Calculated properties

DFT-HSE06 gives the Al-Sc pair (Al_Zr–Sc_Hf) in ordered Hf₀.₅Zr₀.₅O₂ in Pc (modeled as an ordered alloy) (remark: the host may rearrange around Al_Zr–Sc_Hf(0); Al_Zr–Sc_Hf can rearrange into a lower defect) a binding energy E_b ((Al_Zr-Sc_Hf)× from Al_Zr× + Sc_Hf×, energy cost of separating the pair) of 1.20 eV.

DFT-HSE06 gives the C-vacancy pair (C_P–Vac_P) in zinc-blende indium monophosphide in F-43m a binding energy E_b ((C_P-Vac_P)•• from C_P′ + Vac_P•••, energy cost of separating the pair) of 0.91 eV and a binding energy E_b ((C_P-Vac_P)× from C_P′ + Vac_P•, energy cost of separating the pair) of 0.47 eV.

PBE0 predicts that Zn on In's site next to a vacancy of O in bixbyite In2O3 in Ia-3 has a binding energy E_b ((Zn_In-Vac_O)• from Zn_In′ + Vac_O••, energy cost of separating the pair) of 1.36 eV.

DFT-HSE06 predicts that S on Ge's site next to Sb on Ge's site in diamond-cubic Ge in Fd-3m has a binding energy E_b ((S_Ge-Sb_Ge)• from S_Ge× + Sb_Ge•, energy cost of separating the pair) of 0.92 eV.

DFT-HSE06 gives Sn on Si's site next to interstitial Cl in diamond cubic Si in Fd-3m (remark: Sn_Si–Cl_i(+1) is lower with its parts further apart) a binding energy E_b ((Sn_Si-Clᵢ)• from Sn_Si× + Clᵢ•, energy cost of separating the pair) of -0.12 eV.

DFT-HSE06 predicts that the F-vacancy pair (F_O–Vac_O) in ferroelectric orthorhombic hafnium(IV) oxide has a binding energy E_b (Fermi level at the host's own trapped hole's level, energy cost of separating the pair) of -0.27 eV, a binding energy E_b (E_F = E_v + E_g/2, energy cost of separating the pair) of -0.27 eV and a binding energy E_b (neutral pair from neutral constituents, energy cost of separating the pair) of 0.55 eV.

DFT-HSE06 gives Al on Ga's site next to Mg on Zn's site in InGaZnO4 in P2/m (an ordered alloy) a binding energy E_b (p-type limit, E_F = E_v, energy cost of separating the pair) of 0.01 eV, a binding energy E_b (E_F = E_v + E_g/2, energy cost of separating the pair) of 0.01 eV, a binding energy E_b (n-type limit, E_F = E_c, energy cost of separating the pair) of 0.01 eV and a binding energy E_b (neutral pair from neutral constituents, energy cost of separating the pair) of 0.01 eV.

DFT-HSE06 predicts that Ca on Ga's site next to a vacancy of N in wurtzite GaN in P63mc has a binding energy E_b (p-type limit, E_F = E_v, energy cost of separating the pair) of 1.80 eV, a binding energy E_b (E_F = E_v + E_g/2, energy cost of separating the pair) of 1.38 eV, a binding energy E_b (n-type limit, E_F = E_c, energy cost of separating the pair) of 1.27 eV and a binding energy E_b (neutral pair from neutral constituents, energy cost of separating the pair) of 3.98 eV.

DFT-r2SCAN predicts that the Hf-vacancy pair (Hf_Y–Vac_Y) in cubic yttrium sesquioxide in Ia-3 has a binding energy E_b ((Hf_Y-Vac_Y)′′ from Hf_Y• + Vac_Y′′′, energy cost of separating the pair) of 1.06 eV.

DFT-r2SCAN predicts that Fe on Ga's site next to Zn on Ga's site in beta-Ga2O3 in C2/m has a binding energy E_b ((Fe_Ga-Zn_Ga)•• from Fe_Ga• + Zn_Ga•, energy cost of separating the pair) of 0.49 eV, a binding energy E_b ((Fe_Ga-Zn_Ga)• from Fe_Ga× + Zn_Ga•, energy cost of separating the pair) of 1.38 eV, a binding energy E_b ((Fe_Ga-Zn_Ga)× from Fe_Ga× + Zn_Ga×, energy cost of separating the pair) of 0.79 eV and a binding energy E_b ((Fe_Ga-Zn_Ga)′ from Fe_Ga× + Zn_Ga′, energy cost of separating the pair) of 0.06 eV.

DFT-HSE06 gives the Mg-Mg pair (Mg_Al–Mg_Al) in wurtzite aluminium nitride a binding energy E_b (p-type limit, E_F = E_v, energy cost of separating the pair) of 0.17 eV, a binding energy E_b (E_F = E_v + E_g/2, energy cost of separating the pair) of -0.62 eV, a binding energy E_b (n-type limit, E_F = E_c, energy cost of separating the pair) of -0.62 eV and a binding energy E_b (neutral pair from neutral constituents, energy cost of separating the pair) of 0.13 eV.

DFT-HSE06 gives the Mg-vacancy pair (Mg_Cu–Vac_Cu) in cubic red copper oxide (Cu₂O) in Pn-3m (remark: the host may rearrange around v_Cu(0)) a binding energy E_b (p-type limit, E_F = E_v, energy cost of separating the pair) of 1.95 eV and a binding energy E_b (neutral pair from neutral constituents, energy cost of separating the pair) of 3.52 eV.

DFT-r2SCAN gives the N-vacancy pair (N_As–Vac_As) in zinc-blende gallium monoarsenide (remark: N_As–v_As can rearrange into a lower defect; v_As can rearrange into a lower defect) a binding energy E_b ((N_As-Vac_As)••• from N_As× + Vac_As•••, energy cost of separating the pair) of 0.18 eV, a binding energy E_b ((N_As-Vac_As)• from N_As× + Vac_As•, energy cost of separating the pair) of 0.16 eV and a binding energy E_b ((N_As-Vac_As)′ from N_As× + Vac_As′, energy cost of separating the pair) of 0.21 eV.

PBE0 predicts that the C-O pair (C_Si–O_N) in β-trisilicon tetranitride (remark: the host may rearrange around O_N(0)) has a binding energy E_b ((C_Si-O_N)× from C_Si× + O_N×, energy cost of separating the pair) of 2.68 eV.

DFT-HSE06 predicts that the Mg-Si pair (Mg_Al–Si_Al) in sapphire (aluminum(III) oxide) has a binding energy E_b (p-type limit, E_F = E_v, energy cost of separating the pair) of -0.07 eV, a binding energy E_b (E_F = E_v + E_g/2, energy cost of separating the pair) of 0.55 eV and a binding energy E_b (neutral pair from neutral constituents, energy cost of separating the pair) of 7.52 eV.

DFT-r2SCAN gives the Mg-Mg pair (Mg_Si–Mg_Si) in 4H-carborundum (remark: Mg_Si–Mg_Si can rearrange into a lower defect) a binding energy E_b ((Mg_Si-Mg_Si)• from Mg_Si× + Mg_Si•, energy cost of separating the pair) of 0.05 eV, a binding energy E_b ((Mg_Si-Mg_Si)× from Mg_Si× + Mg_Si×, energy cost of separating the pair) of 0.06 eV, a binding energy E_b ((Mg_Si-Mg_Si)′ from Mg_Si′ + Mg_Si×, energy cost of separating the pair) of 0.09 eV, a binding energy E_b ((Mg_Si-Mg_Si)′′ from Mg_Si′ + Mg_Si′, energy cost of separating the pair) of -0.21 eV and a binding energy E_b ((Mg_Si-Mg_Si)′′′ from Mg_Si′′ + Mg_Si′, energy cost of separating the pair) of -0.55 eV.